Calculated properties

NaCr(CO3)2 (space group R-3, #148) by r2SCAN+U → magnetic moment at the Cr site 2.47 μ_B
cesium copper nickel chloride CsCuNiCl6 (space group C2, #5) by r2SCAN+U+rVV10 → magnetic moment at the Cu site 0.06 μ_B, magnetic moment at the Ni site 1.65 μ_B
chromium tantalum sulfide Cr3TaS8 (space group R-3m, #166) by r2SCAN → magnetic moment at the Cr site 2.55 μ_B, magnetic moment at the Ta site 0.05 μ_B
thallium scandium chromium telluride Tl3Sc2CrTe6 (space group C2/m, #12) by r2SCAN+rVV10 → magnetic moment at the Cr site 3.26 μ_B
U20Si16C3 (space group P6/mmm, #191) by r2SCAN → magnetic moment at the C site -0.13 μ_B
CrSbSe (space group P2_13, #198) by r2SCAN → magnetic moment at the Cr site 3.03 μ_B, magnetic moment at the Sb site -0.15 μ_B, magnetic moment at the Se site -0.08 μ_B
Cr-Pt-Ga compound CrPt9Ga2 (space group P4/mmm, #123) by r2SCAN → magnetic moment at the Cr site 3.05 μ_B
scandium gold sulfide Sc7Au2S2 (space group Imm2, #44) by r2SCAN → magnetic moment at the Au site 0.03 μ_B
manganese molybdenum fluoride MnMoF6 (space group R-3, #148) by r2SCAN+U → magnetic moment at the Mn site 4.26 μ_B, magnetic moment at the Mo site -1.10 μ_B
copper cobalt oxide Cu6CoO8 (space group Fm-3m, #225) by r2SCAN+U → magnetic moment at the Cu site 0.47 μ_B, magnetic moment at the Co site -2.60 μ_B, magnetic moment at the O site 0.10 μ_B
MgCrV(PO4)2F2 (space group P1) by r2SCAN+U → magnetic moment at the Cr site 2.38 μ_B, magnetic moment at the V site 1.49 μ_B
Mg-Fe-Pd-Pt compound MgFePdPt (space group F-43m, #216) by r2SCAN → magnetic moment at the Fe site 3.43 μ_B, magnetic moment at the Pd site 0.15 μ_B, magnetic moment at the Pt site 0.25 μ_B
CrAsSe (space group Pca21) by r2SCAN → magnetic moment at the Cr site 2.94 μ_B, magnetic moment at the As site -0.13 μ_B, magnetic moment at the Se site -0.07 μ_B
neptunium titanium iodide NpTiI6 (space group P-31m, #162) by r2SCAN+U+rVV10 → magnetic moment at the Np site 3.81 μ_B, magnetic moment at the Ti site -0.91 μ_B
Y-Hf-Co compound YHfCo2 (space group P4/mmm, #123) by r2SCAN → magnetic moment at the Y site -0.22 μ_B, magnetic moment at the Hf site -0.27 μ_B, magnetic moment at the Co site 1.30 μ_B
CsV(C2O4)2·6H2O (space group C2/m) by r2SCAN+U+rVV10 → magnetic moment at the V site 1.52 μ_B
francium uranium selenide FrUSe2 (space group P6_3/mmc, #194) by r2SCAN+rVV10 → magnetic moment at the U site 2.66 μ_B, magnetic moment at the Se site -0.04 μ_B
sodium thallium uranium sulfide Na3Tl2US6 (space group C2/m, #12) by r2SCAN → magnetic moment at the Tl site 0.06 μ_B, magnetic moment at the U site 0.63 μ_B
rubidium cerium cadmium sulfide Rb3Ce3CdS8 (space group R-3m, #166) by r2SCAN+rVV10 → magnetic moment at the Ce site 0.39 μ_B
LiVO(PO4)·2H2O (space group Cmce) by r2SCAN+U → magnetic moment at the V site 0.71 μ_B
Ba-Ni-Au compound Ba8NiAu2 (space group C2/m, #12) by r2SCAN → magnetic moment at the Ni site -0.09 μ_B
Mg-Zr-Cu compound MgZrCu (space group I4mm, #107) by r2SCAN → magnetic moment at the Zr site 0.42 μ_B, magnetic moment at the Cu site 0.05 μ_B
Sc-Zr-Zn compound Sc5ZrZn6 (space group Cmmm, #65) by r2SCAN → magnetic moment at the Zr site 0.41 μ_B
K2NiZr2F12·6H2O (space group P2_1/c, #14) by r2SCAN+U → magnetic moment at the Ni site 1.74 μ_B
inverse weberite MnFeF5·2H2O by r2SCAN+U → magnetic moment at the Mn site 4.24 μ_B, magnetic moment at the Fe site -4.07 μ_B; vs measured: MnFeF5(H2O)2 (phase not stated): ordered moment 4.93 μB (for Mn, 1.5 K, Mn2+, neutron powder diffraction), ordered moment 3.43 μB (for Fe, 1.5 K, Fe3+, neutron powder diffraction)
potassium neptunium vanadium sulfide K2Np2VS6 (space group C2/m, #12) by r2SCAN+rVV10 → magnetic moment at the Np site 3.09 μ_B, magnetic moment at the V site 2.22 μ_B
rubidium lithium uranium bromide Rb2LiUBr6 (space group Fm-3m, #225) by r2SCAN+U → magnetic moment at the U site 2.77 μ_B
sodium zinc chromium fluoride NaZnCrF6 (space group P-31c, #163) by r2SCAN+U → magnetic moment at the Cr site 2.42 μ_B
Fe3Co4Ge (space group P4/mmm) by r2SCAN → magnetic moment at the Co site 1.78 μ_B
ordered Mg0.5Zn0.5Hf0.5Zr0.5 (space group P4mm, #99) by r2SCAN → magnetic moment at the Hf site 0.04 μ_B, magnetic moment at the Zr site 0.05 μ_B
gadolinium osmium silicide GdOs2Si2 (space group I4/mmm, #139) by r2SCAN → magnetic moment at the Gd site 7.09 μ_B
BiCu3O6 (space group Cmmm) by r2SCAN → magnetic moment at the Bi site 0.10 μ_B